Computed values

| Compound | Space group | Method | Remark | Magnetic moment [μB per formula unit] |
|---|---|---|---|---|
| tetragonal ZrNi2Si2 | I4/mmm | r2SCAN | - | 0.00 |
| cubic Sr2UNiO6 | Fm-3m | HSE06 | another spin order may be lower | 2.0 |